Calculated properties

ZrTi5Pd6 [Cmmm, orthorhombic]
functional: DFT (r2SCAN)
mean Bader charge (Zr): 1.46 e
mean Bader charge (Ti): 1.23 e
mean Bader charge (Pd): -1.27 e

(110)-oriented TiPdZn2 surface [F-43m, cubic], film thickness 6.5 Å
functional: DFT (PBEsol)
density of states within about 0.2 eV of the Fermi level: 0.895 states/eV per atom

Na5Y4Si4O16F [I-4]
functional: DFT (r2SCAN)
strongest infrared line: 931 cm-1
strongest infrared line's intensity: 3309 km/mol
total infrared intensity: 18148 km/mol
highest polar longitudinal frequency: 1037 cm-1

Sc3Pt3Al2 [P6_3/mcm, hexagonal]
functional: DFT (r2SCAN)
unscreened plasma energy of free electrons: 3.58 eV
lowest plasmon: 14.49 eV
plasmonic quality −ε1/ε2 at 633 nm: 0.16
sunlight absorbed by an opaque piece: 42 %
daylight through a 10 nm film: 31 %
width of hyperbolic range: 0.00 eV

β-MoB2 [R-3m], at 300 K
functional: DFT (r2SCAN)
remark: metallic, and in good metals electrons carry most of the heat; the lattice part leaves out scattering by electrons, so may be too high
electronic thermal conductivity by Wiedemann Franz at 300 K: 74 W/(m K)
lattice thermal conductivity (a): 80 W/(m K)
lattice thermal conductivity (b): 80 W/(m K)
lattice thermal conductivity (c): 65 W/(m K)

amorphous Al70Sr30 oxide
functional: r2SCAN+rVV10
remark: a learned potential made the glass; this method failed its lab check; its conductivities tend to be low
Allen-Feldman thermal conductivity at 300 K: 0.908 W/(m K)
thermal diffusivity at 300 K: 0.419 mm²/s

C2H5N5 [P31]
functional: r2SCAN+rVV10 shifted to the HSE06 gap
refractive index at 589 nm (across c): 1.67
refractive index at 589 nm (along c): 1.79

ordered In0.5Ga0.5F2 [C2/c, monoclinic]
functional: r2SCAN+rVV10
hole density of states mass: 2.4 m_e
effective density of valence states at 300 K: 9e+19 per cm³
distance to the next valence band: 1.26 eV

Na2LiPuI6 [R3, rhombohedral]
functional: r2SCAN+rVV10
energy above hull: 24 meV/atom
cohesive energy: 3.03 eV/atom
density: 4.77 g/cm³
formation energy with spin-orbit coupling: -1.378 eV/atom

MnSn2I6 [P-31m]
functional: r2SCAN+U+rVV10
mean on site force constant (Mn): 46 N/m
mean on site force constant (Sn): 55 N/m
mean on site force constant (I): 44 N/m

struvite-type RbMgAsO4·6H2O
functional: r2SCAN+rVV10
density: 2.46 g/cm³

CsRbVS3 [C2/m, monoclinic]
functional: r2SCAN+rVV10
rms displacement at 298 K (Cs, a): 0.156 Å
rms displacement at 298 K (Cs, b): 0.157 Å
rms displacement at 298 K (Cs, c): 0.159 Å
rms displacement at 298 K (Rb, a): 0.150 Å
rms displacement at 298 K (Rb, b): 0.170 Å
rms displacement at 298 K (Rb, c): 0.149 Å

CeCrS3 [Pnma, orthorhombic]
functional: DFT (r2SCAN)
hole mass (along b): 2.3 m_e

Sc2MoC3 [Pbam, orthorhombic]
functional: DFT (r2SCAN)
mean Bader basin volume (Sc): 9.7 Å³
mean Bader basin volume (Mo): 13.4 Å³
mean Bader basin volume (C): 13.0 Å³

ThCo5 [P6/mmm, hexagonal]
functional: DFT (r2SCAN)
interband ε2 (3 eV): 14
interband ε2 (5 eV): 8.7

(010)-oriented CaMgAuIn surface [Cmc2_1, orthorhombic], film thickness 5.2 Å
functional: DFT (PBEsol)
work function: 2.96 eV

Y2O2(O2) [C2/m], at 300 K
functional: DFT (r2SCAN)
median free path (heat carriers): 43 nm
median speed (heat carriers): 3.7 km/s
median lifetime (heat carriers): 9.9 ps

ordered AlSb0.25As0.75 [P-43m, cubic]
functional: r2SCAN+rVV10
highest mode slope: 4.6 cm-1/GPa
highest mode Gruneisen parameter: 0.82
least Gruneisen parameter of modes from 50 cm-1: -1.4
bulk modulus: 71 GPa

amorphous Ta31Te69 oxide
functional: r2SCAN+rVV10
remark: a learned potential made the glass; this method failed its lab check; its conductivities tend to be low
Allen-Feldman thermal conductivity at 300 K: 0.560 W/(m K)
thermal diffusivity at 300 K: 0.268 mm²/s

zircon-type HfSiO4, Si-on-Hf antisite defect next to a vacancy on the O sublattice
functional: PBE0
transition level above valence band (+2/0): 4.16 eV
transition level above valence band (0/-1): 5.23 eV
transition level above valence band (-1/-2): 5.59 eV

La2ZnSi [Fm-3m, cubic]
functional: MACE-MPA-0 (machine-learned potential)
volume: 25.7 Å³/atom

Zr7Co2Se2 [Imm2]
functional: DFT (r2SCAN)
states at the Fermi level per eV per atom of its element (Zr 4d): 1.02
states at the Fermi level per eV per atom of its element (Co 3d): 0.83
states at the Fermi level per eV per atom of its element (Se 4p): 0.073

Sr2Pd3O8 [R-3m, rhombohedral]
functional: r2SCAN + spin-orbit coupling
remark: The undoped crystal's own electrons and holes change the coefficient by 10 μV/K or more up to 10¹⁸ per cm³ at 600 K and up to 10¹⁹ at 900 K, and the second set's often at heavier doping and lower temperature too. Those values, of which some even have their sign reversed, hang on the gap, and on giving electrons and holes the same relaxation time. r2SCAN usually makes a gap too narrow. HSE06 gives these bands a gap of 2.35 eV
undoped Seebeck coefficient (600 K): -122 μV/K
undoped Seebeck coefficient (900 K): -109 μV/K

K2PaPuSe4 [P2/m, monoclinic]
functional: hybrid DFT (HSE06)
theoretical band gap: 0.00 eV

Fr2RbScI6 [Fm-3m]
functional: r2SCAN+rVV10
mean electron mass: 2.60 m_e

Mn2Au5 [C2/m]
functional: DFT (r2SCAN)
energy of formation: -0.26 eV/atom

C2H8AuBrN4S2 [C2/c, monoclinic]
functional: r2SCAN+rVV10
mean Bader charge (Au): 0.10 e
mean Bader charge (C): 1.06 e
mean Bader charge (N): -1.30 e
mean Bader charge (H): 0.47 e
mean Bader charge (S): -0.02 e
mean Bader charge (Br): -0.75 e

ErMoC2 [Pnma]
functional: DFT (r2SCAN)
states at the Fermi level per eV per atom of its element (Er 5d): 0.29
states at the Fermi level per eV per atom of its element (Mo 4d): 0.63
states at the Fermi level per eV per atom of its element (C 2p): 0.20

PVS4 [C2/m, monoclinic]
functional: rVV10
lattice constant a: 11.36 Å
lattice constant b: 6.858 Å
lattice constant c: 6.257 Å
density: 2.865 g/cm³
mean distance to the nearest neighbour: 2.138 Å
β of the conventional cell: 91.15 °

RuPdGaAl [Pmmm]
functional: DFT (r2SCAN)
quadrupole coupling size (Pd): 97.4 MHz
highest NQR line (Pd): 29.2 MHz
field gradient Vzz (Ga): 4.24 ×10²¹ V/m²
field gradient's asymmetry (Ga): 0.89
quadrupole coupling size (Ga): 17.5 MHz
highest NQR line (Ga): 9.85 MHz

Sr6Nb7O21 [R-3, rhombohedral]
functional: DFT (r2SCAN)
electrons per atom (filled shells, Nb 4d): 2.8
band centre from the Fermi level (filled shells, Nb 4d): -5.87 eV
electrons per atom (filled shells, O 2p): 5.0
band centre from the Fermi level (filled shells, O 2p): -5.78 eV

In2Ga3P3S3 [Pmm2, orthorhombic]
functional: hybrid DFT (HSE06)
theoretical band gap: 2.16 eV